First-principles data

Li₂MgZrO₄ (space group I4̄m2) by r2SCAN meta-GGA -> conventional cell volume 158.6 Å³, number of atoms in the cell 16, volume per atom 9.910 Å³
TiNbAl6 (space group C2/m) by DFT (PBEsol) -> conventional cell volume 249.9 Å³, number of atoms in the cell 16
LaPdPb (space group P6̄m2) by PET-OMAD-S (machine-learned potential) -> conventional cell volume (Z = 1) 74.29 Å³
CsRb₂AuO (space group P4/mmm) by r2SCAN+rVV10 -> conventional cell volume 170.0 Å³, number of formula units Z 1, volume per atom 34.00 Å³
LiHS (space group P4/nmm) by r2SCAN meta-GGA -> conventional cell volume 102.7 Å³, number of atoms in the cell 6
Cd2ZnSeTe2 (space group C222) by r2SCAN meta-GGA -> conventional cell volume (Z = 2) 330.9 Å³
HfMoTc₂ (space group Fm3̄m) by DFT (PBEsol) -> conventional cell volume 250.2 Å³, number of formula units Z 4
Pb₂LaNbO₆ (space group Pmm2) by DFT-LDA -> conventional cell volume 164.8 Å³, number of formula units Z 1
Ba6Ga2O8(O2) (space group I4/m) by r2SCAN meta-GGA -> conventional cell volume (Z = 2) 644.4 Å³
LaSc₂ZrO (space group P4/mmm) by r2SCAN meta-GGA -> conventional cell volume (5 atoms) 102.9 Å³
CdSnHg2Se4 (space group Pmmm) by r2SCAN meta-GGA -> conventional cell volume 194.2 Å³, number of atoms in the cell 8
RuIrCuPt (space group P4mm) by DFT (PBE) -> conventional cell volume (4 atoms) 56.00 Å³